DFT results

According to DFT (r2SCAN), Ba2AgCuBi2 in P-6m2 has a cell volume V (Z = 1) of 194.0 Å³.

At the MACE-MPA-0 (machine-learned potential) level, PdRuP in P4/nmm shows a cell volume V (Z = 2) of 86.86 Å³ and a volume per atom of 14.48 Å³.

At the rVV10 level, SnSeS4 in P2/m shows a cell volume V of 136.4 Å³ and a number of formula units Z of 1.

At the DFT (r2SCAN) level, magnesium indium selenide in I-4 shows a cell volume V of 404.1 Å³, a number of atoms in the cell of 14 and a volume per atom of 28.86 Å³.